Calculated properties

Crystal; Space group; Functional; Density of electronic states g(E) within roughly 0.2 eV on either side of the Fermi level [states/eV per atom]; Average band velocity magnitude at EF [10⁵ m/s]
Hf2Ru; I4/mmm; AM05; 1.056; 3.183